Within DFT-PBEsol, Cu₂IrHg (space group P4/mmm) is found to have a cell volume of 56.07 Å³, a number of formula units Z of 1 and a volume per atom of 14.02 Å³. Within r2SCAN+SOC, Sc4PdAg (space group Cmmm) is found to have a unit cell volume (Z = 2) of 255.1 Å³ and a volume per atom of 21.26 Å³.